Ta3WC4 (Pmmm) was studied in r2SCAN meta-GGA, where its unit-cell volume equals 87.64 Å³ and its number of formula units Z equals 1.
monoclinic InSe was studied in PBE+D3(BJ), where its unit cell volume (8 atoms) equals 206.4 Å³.
Within WC, tetragonal Sr2MgBN3 (P4/mmm) is found to have a cell volume of 108.8 Å³ and a number of formula units Z of 1.
orthorhombic KScTi2O6 (potassium scandium titanium oxide) (Amm2) was studied in LAK, where its unit cell volume equals 242.0 Å³, its number of atoms in the cell equals 20 and its volume per atom equals 12.10 Å³.
SrV3In5 (P-1) was studied in r2SCAN meta-GGA, where its unit-cell volume equals 1727 Å³ and its number of atoms in the cell equals 72.
Within MS-PBEl, ZrGeTe (P4/nmm) is found to have a unit cell volume (Z = 2) of 128.6 Å³.
Within r2SCAN+rVV10, monoclinic Ag3BiTe4 (silver bismuth telluride) (C2/m) is found to have a cell volume V (Z = 4) of 933.1 Å³.
Within r2SCAN+rVV10, tetragonal CaY2O2 (calcium yttrium oxide) (I4/mmm) is found to have a unit cell volume (Z = 2) of 260.5 Å³ and a volume per atom of 26.05 Å³.
Within r2SCAN meta-GGA, MgTiN2 (R-3m) is found to have a unit cell volume (hexagonal axes, Z = 3) of 117.0 Å³.
Within r2SCAN meta-GGA, hexagonal Ca-Ag-In compound CaAg3In2 (P6/mmm) is found to have a unit-cell volume (6 atoms) of 134.8 Å³.
Within HSE06 hybrid DFT, monoclinic Li2Ga2Se3S (C2) is found to have a unit cell volume (16 atoms) of 360.3 Å³.
Within r2SCAN meta-GGA, hexagonal Ta3Co2Ge3C (P6_3/mcm) is found to have a volume of the conventional unit cell of 241.9 Å³, a number of formula units Z of 2 and a volume per atom of 13.44 Å³.
Within r2SCAN+rVV10, monoclinic Sr2Lu2S5 (strontium lutetium sulfide) (Cm) is found to have a conventional cell volume of 880.6 Å³ and a number of formula units Z of 4.
Within r2SCAN meta-GGA, monoclinic IrSiAs3 (Pc) is found to have a unit-cell volume (10 atoms) of 184.5 Å³ and a volume per atom of 18.45 Å³.
Within DFT (PBEsol), BaCu2Ni (R3m) is found to have a cell volume (hexagonal axes, Z = 3) of 238.6 Å³ and a volume per atom of 19.88 Å³.
Within r2SCAN meta-GGA, Y3Pt2Zn3 (P-62m) is found to have a unit cell volume (Z = 1) of 168.1 Å³ and a volume per atom of 21.01 Å³.